Computed values

Cs₂PbB₆O₁₂ (R-3) by r2SCAN+rVV10 -> unit cell volume (hexagonal axes) 846.1 Å³, number of atoms in the cell 63, volume per atom 13.43 Å³
Ti₃N₄ (Cmmm) by r²SCAN -> conventional cell volume 146.7 Å³, number of formula units Z 2